Within DFT (PBEsol), BeCN2 in #122 (+1.5% isotropic strain within the (001) plane) is found to have an electron effective mass m* of 0.92 m₀. Within HSE06 hybrid DFT, GaAlPd2Mg6 in #25 ([010] axis strained uniaxially by -0.5%) is found to have an atomic volume of 19 Å³ per atom.